Simulation summary

At the r²SCAN shifted to the HSE06 gap level, AlNbO4 in Pnc2 shows a n (E ∥ a, λ = 589 nm) of 2.23, a refractive index n<sub>b</sub> at 589 nm of 2.25 and an index of refraction along c at a wavelength of 589 nm of 2.07.
At the r²SCAN+rVV10 shifted to the HSE06 gap level, La<sub>2</sub>BaS<sub>4</sub> in I-42d shows an ordinary index n<sub>o</sub> at 589 nm (E ⊥ c) of 2.69 and an index of refraction along c at a wavelength of 589 nm of 2.67.